Simulation summary

[r2SCAN meta-GGA] Ba2MgRe2N6 [R-3m]: in-plane (ab) electron effective mass = 1.2 m_0, electron effective mass along c = 0.73 m_0
[r2SCAN meta-GGA] NaCaPaO4 [Imma]: electron effective mass along b = 3.6 m_0, electron effective mass along c = 38 m_0, effective mass of electrons along the crystallographic a axis = 43 m_0
[r2SCAN meta-GGA] Cu2O3 [Fdd2]: electron effective mass along c = 1.0 m_0, effective mass of electrons along the crystallographic a axis = 1.1 m_0, electron effective mass along b = 2.4 m_0
[r2SCAN+rVV10] RbKSiSe3 [C2/m]: electron effective mass at 21° from [101] = 0.61 m_0, electron effective mass along b = 0.62 m_0, effective mass of electrons in the [10−1] direction = 2.5 m_0
[r2SCAN+U] EuCoO3 [Pnma]: electron effective mass along b = 5.4 m_0, electron effective mass along c = 5.7 m_0, effective mass of electrons along the crystallographic a axis = 8.3 m_0
[r2SCAN meta-GGA] YAgO2 [R-3m]: in-plane (ab) electron effective mass = 0.98 m_0, electron effective mass along c = 0.39 m_0
[r2SCAN+rVV10] C8H7CuO2S [Pc]: me* at 3° from the ab-plane normal = 0.54 m_0, me* (3° from [100]) = 1.4 m_0
[r2SCAN meta-GGA] Cs2TlZn2F7 [I4/mmm]: in-plane (ab) electron effective mass = 0.59 m_0, electron effective mass along c = 0.60 m_0
[r2SCAN meta-GGA] ZnB2O4 [C2/c]: effective mass of electrons along the crystallographic a axis = 0.40 m_0, electron effective mass along b = 0.52 m_0, effective electron mass along c* = 1.2 m_0
[r2SCAN meta-GGA] NaLa2(CO3)3F [P-6m2]: in-plane (ab) electron effective mass = 4.5 m_0, electron effective mass along c = 5.5 m_0
[r2SCAN meta-GGA] K7(O2)6Cl [R-3]: in-plane (ab) electron effective mass = 21 m_0, electron effective mass along c = 8.7 m_0
[r2SCAN+rVV10] ZrSeS [P63mc]: in-plane (ab) electron effective mass = 0.51 m_0, electron effective mass along c = 28 m_0